DFT results

Task: estimate the DFT (r2SCAN) result for the 57Fe Mössbauer spectrum of tetragonal Rb$_{2}$NaFeOF$_{5}$ (I4mm, no. 107).
Answer: isomer shift against α-iron (Fe) 0.20 mm/s, quadrupole splitting (Fe) -0.04 mm/s, field gradient Vzz (Fe) -0.25 ×10²¹ V/m², field gradient's asymmetry (Fe) 0.07 and spin moment in atomic sphere (Fe) 2.91 μB